First-principles data

Calculations on a lithium substitutional on tin in Cu3Au-type Pt₃Sn (1/8 substitution) with optPBE-vdW yield a substitution energy of -0.35 eV.

With HSE06, we obtain for a tantalum substitutional on zirconium (site 1 of 2) in hexagonal Zr₄ZnGaC₂ in P6̄m2, no. 187 (1/16 substitution) a substitution energy of 0.08 eV.

Calculations on an antimony substitutional on tin in tetragonal Sc₂Pd₂Sn in P4/mbm, no. 127 (1/6 substitution) with PET-OMat-S (machine-learned potential) yield a substitution energy of -0.01 eV.

With r2SCAN+SOC, we obtain for a chlorine substitutional on selenium in hexagonal Sc₂Se in P6₃/mmc, no. 194 (1/8 substitution) a substitution energy of 0.14 eV.